Computed values

compound & symmetry & functional & mean free path of electrons at 300 K in r2SCAN [nm] \\
\hline
Hf2Zn & I4/mmm & phonons alone in r2SCAN, at 300 K & 4.6 \\
NaPtGa₂Al₄ intermetallic & No. 123 & phonons alone in r2SCAN, at 300 K & 12.9 \\
Dy₆Ga₃Sn₇ intermetallic & No. 174 & phonons alone in r2SCAN, at 300 K & 11.0 \\
platinum silicide (PtSi₂) & No. 58 & phonons alone in r2SCAN, at 300 K & 7.8 \\
Ti₅B₄C₃ & No. 65 & phonons alone in r2SCAN, at 300 K & 7.7 \\